Simulation summary

FeAl$_2$O$_4$ spinel | PBE (remark: in its own antiferromagnetic order) | net moment 0.00 μB/formula unit
FeCoGa [P$\bar{3}$m1, #164] | r2SCAN | total magnetic moment 3.92 μB per formula unit
GdCoSi$_3$ [I4mm, #107] | PBEsol+SOC (remark: other calculations of this phase find no net moment) | magnetic moment 6.79 μB/formula unit
Pr3P2 [R-3m] | r2SCAN+rVV10 (remark: 4f moments left out) | total spin moment per formula unit 0.00 μB
zinc-blende ScN [F-43m] | r2SCAN | magnetic moment 0.00 μB per formula unit
AuSi [Cmcm, #63] | r2SCAN | total spin moment 0.00 μB/formula unit
Ce$_6$S$_5$Cl [C2/m, #12] | r2SCAN | magnetic moment per formula unit 2.39 μB
CeRuGeSi [P21/m] | r2SCAN | total magnetic moment 0.00 μB per formula unit
Sc3Ti3C4 [Cm] | r2SCAN | total spin moment 0.00 μB per formula unit
Mg$_2$HgTe$_3$ [Imm2, #44] | HSEsol | total spin moment 0.00 μB per formula unit
ferberite (FeWO$_4$) [P2/c, #13] | vdW-DF-cx (remark: in its own antiferromagnetic order) | net moment 0.00 μB/formula unit
NbNi2Pd9 [P-3m1] | r2SCAN | net magnetic moment 0.00 μB per formula unit
La$_4$Ni$_3$Au [Pmm2, #25] | r2SCAN | net magnetisation 0.00 μB per formula unit
YCoF$_5$ [C2/c, #15] | r2SCAN+U | magnetic moment per formula unit 0.00 μB
Y$_2$Cu$_2$In [P4/mbm, #127] | r2SCAN | magnetic moment 0.00 μB/formula unit
PbBe$_{35}$(CN$_2$)$_{36}$ [I$\bar{4}$2m, #121] | r2SCAN | net magnetic moment 0.00 μB per formula unit